The Al(B)–Al(B) complex in hexagonal BN was studied in HSE06 hybrid DFT (remark: Al_B–Al_B(-1) has rearranged away from the named sites), where its pair binding energy (positive if bound) for Al(B)¹⁻ + Al(B)⁰ → (Al(B)–Al(B))¹⁻ equals 1.21 eV.

AgRuF₆ (R3̄, #148) was studied in r2SCAN meta-GGA, where its elastic shear modulus equals 7.3 GPa, its Young's modulus equals 19.0 GPa, its negative ratio of transverse to axial strain equals 0.31, its crystallographic density Dx equals 4.57 g/cm³, its bulk modulus (K) equals 16.3 GPa and its universal elastic anisotropy (AU) equals 7.4.

Within r2SCAN meta-GGA, Zr₃VFe₄ (P4/mmm, #123) is found to have a ħω_p of 4.78 eV, an RMS Fermi velocity of 4.41 ×10⁵ m/s, a resistivity–mean free path product (ρλ) of 10.4 ×10⁻¹⁶ Ω m², a minimum plasma frequency of 4.09 eV, a highest plasma frequency ωp in any direction of 5.09 eV and a ρλ along the most favorable axis of 9.11 ×10⁻¹⁶ Ω m².

non-crystalline (Al₂O₃)₀.₄₇₁(SiO₂)₀.₃₅₃(ZrO₂)₀.₁₇₆ was studied in r2SCAN+rVV10 (remark: a learned potential made the glass), where its dens. equals 3.257 g/cm³, its Young's modulus equals 124.493 GPa, its mean cation coordination number equals 4.600, its bond length averaged over all bonds equals 1.819 Å and its formation energy equals -3.186 eV per atom.

Within SevenNet-l3i5 (machine-learned potential), AuGaSn (F-43m) is found to have a formation energy per atom of -0.16 eV per atom.

CaNiIrSi₂ (I4̄m2, #119) was studied in r2SCAN meta-GGA, where its elastic shear modulus equals 73.7 GPa, its Young's modulus equals 185 GPa, its negative ratio of transverse to axial strain equals 0.26, its crystallographic density Dx equals 7.23 g/cm³, its bulk modulus (K) equals 127 GPa and its universal elastic anisotropy (AU) equals 0.17.

In(Zr) in polar orthorhombic ZrO₂ was studied in DD-RSH-CAM (remark: further charges may be stable), where its (1+/1-) defect level above the top of the valence band equals 1.58 eV and its (1+/1-) defect level below the bottom of the conduction band equals 4.87 eV.

Within r2SCAN meta-GGA, Ca₃ZnAl₃Si₂ (P6̄2m, #189) is found to have a Ca 3d PDOS at EF (states/eV/Ca atom) of 0.30, a Zn 3d PDOS at EF (states/eV/Zn atom) of 0.023, an Al 3p PDOS at EF (states/eV/Al atom) of 0.31 and a Si 3p PDOS at EF (states/eV/Si atom) of 0.22.

Within r2SCAN meta-GGA, Ce2NpHfN4 (P2/m) is found to have a formation energy per atom of -1.75 eV per atom.

Ba₄SnBi (I4₁/amd, #141) was studied in r2SCAN meta-GGA, where its Ba 5d PDOS at EF (states/eV/Ba atom) equals 0.39, its Sn 5s PDOS at EF (states/eV/Sn atom) equals 0.030, its Sn 5p PDOS at EF (states/eV/Sn atom) equals 0.079, its Bi 6s PDOS at EF (states/eV/Bi atom) equals 0.025 and its Bi 6p PDOS at EF (states/eV/Bi atom) equals 0.035.

VPd₆Ag (P4/mmm, #123) was studied in r2SCAN meta-GGA, where its volume per atom equals 14.9 Å³ per atom.

RbKNaBi (P6₃mc, #186) was studied in r2SCAN+rVV10, where its formation energy per atom equals -0.51 eV per atom.

GeP (R3m, #160) (at 600 K) was studied in r2SCAN+rVV10, where its phonon thermal conductivity in the a direction inside one 100 nm grain equals 17 W/m-K, its b-axis lattice thermal conductivity of a single 100 nm grain equals 17 W/m-K and its c-axis lattice thermal conductivity of a single 100 nm grain equals 0.73 W/m-K.

Within r2SCAN+U+rVV10, RbNaMnCl₆ (P312, #149) is found to have a valence band edge splitting ΔEv between spin channels of 0.00 eV and an opposite-spin CBM relative to the overall CBM of 1.73 eV.

Y2IrPtGa4 (Amm2) was studied in r2SCAN meta-GGA, where its real part of the dielectric function at 633 nm equals 0.54 and its imaginary part of the dielectric constant at a wavelength of 633 nm equals 22.

ScP₂Se₆ (R3, #146) was studied in r2SCAN+rVV10, where its mean atoms-in-molecules (AIM) charge on Sc equals 1.78 e, its mean atoms-in-molecules (AIM) charge on P equals 0.42 e and its mean atoms-in-molecules (AIM) charge on Se equals -0.44 e.

LaLu2TaO7 (Cmcm) (+0.75% biaxial strain in the (001) plane) was studied in HSE06 hybrid DFT, where its calculated lowest direct band-gap energy E_dir equals 5.312 eV and its median optical transition energy equals 10.48 eV.

Hᵢ in La₄Zr₃O₁₂ (P1, #1) (in the growth that favours it most) was studied in r2SCAN with HSE06 band edges, where its E_f(q = +1, EF = E_VBM) equals -2.41 eV and its E_f(q = -1, EF = E_VBM) equals 4.27 eV.

C₉H₁₃N₃O (P1̄, #2) was studied in r2SCAN+rVV10, where its n-type DOS effective mass equals 2.8 m0, its Nc at 300 K equals 1.2e+20 cm^-3, its spacing of the two lowest CBs equals 0.02 eV, its hole mass equals 28 m0, its mh* (DOS) equals 11 m0 and its NV (300 K) equals 8.8e+20 cm^-3.

Within r2SCAN+rVV10, Cs2CrSe2S (C2/c) is found to have a net magnetization of 0.33 Bohr magnetons per atom.

Within r2SCAN shifted to the HSE06 gap, NaLi₂Bi₃S₆ (C2/m, #12) is found to have a calculated absorption onset relative to the band gap of 0.42 eV, a direct absorption onset at α = 10 μm⁻¹ of 3.02 eV, an absorption coefficient at 589 nm from direct transitions of 0.078 per μm and an ideal solar cell efficiency η (thickness L = 0.5 μm, direct absorption) of 13.0 %.

ScCuAu (I4mm, #107) was studied in r2SCAN meta-GGA, where its shortest Cu–Au bond length equals 2.80 Å and its shortest Sc–Cu bond length equals 2.81 Å.

LaYMg₂Ni₈ (R3m, #160) was studied in r2SCAN meta-GGA, where its elastic shear modulus equals 55.1 GPa, its Young's modulus equals 144 GPa, its negative ratio of transverse to axial strain equals 0.31, its crystallographic density Dx equals 7.19 g/cm³, its bulk modulus (K) equals 125 GPa and its universal elastic anisotropy (AU) equals 0.16.

YNiGa₃Ge (I4mm, #107) was studied in r2SCAN meta-GGA, where its elastic modulus c11 equals 159 GPa, its elastic modulus c12 equals 46.6 GPa, its elastic modulus c13 equals 71.2 GPa, its elastic modulus c33 equals 140 GPa, its elastic modulus c44 equals 44.9 GPa and its elastic modulus c66 equals 45.8 GPa.

Sbᵢ in BaSb₂Se₄ (P2₁/c, #14) (in the growth that favours it most) was studied in r2SCAN+rVV10 with HSE06 band edges (remark: further charges may be stable), where its E_f(q = +3, EF = E_VBM) equals -0.30 eV, its E_f(q = +2, EF = E_VBM) equals 0.53 eV, its E_f(q = +1, EF = E_VBM) equals 1.07 eV, its E_f(q = 0, EF = E_VBM) equals 2.15 eV and its E_f(q = -1, EF = E_VBM) equals 3.10 eV.

NaLi₂ICl₆ (P1, #1) was studied in r2SCAN+rVV10, where its shortest Li–Cl bond length equals 2.25 Å, its shortest I–Cl bond length equals 2.48 Å and its shortest Na–Cl bond length equals 2.70 Å.

PbHfS3 (R3c) (-2.4% biaxial strain in the (0001) plane, other dimensions held) was studied in DFT-LDA, where its electron band mass equals 0.35 m0.

Within r2SCAN+rVV10, AlGeSe₃ (P3̄1m, #162) is found to have an in-plane (ab) hole effective mass of 1.1 m0 and a hole effective mass along c of 0.89 m0.

CoPtCuAl₃ (Pmm2, #25) was studied in HSE06 hybrid DFT, where its calculated bandgap equals 0.00 eV.

Within r2SCAN+U+rVV10, LiMn₅Br₁₂ (C2/m, #12) is found to have a zz component of the Li electric-field-gradient tensor in its principal axis system of -0.03 ×10²¹ V/m².

Within PET-OMAD-S+D3(BJ) (machine-learned potential), In₅GaSb₆ (P3m1, #156) is found to have a formation energy per atom of 0.01 eV per atom.

RaSr₅O₆ (C2/m, #12) was studied in r2SCAN meta-GGA, where its effective mass of electrons in the [101] direction equals 0.46 m0, its effective electron mass in the b direction equals 0.48 m0 and its effective mass of electrons in the [101̄] direction equals 0.68 m0.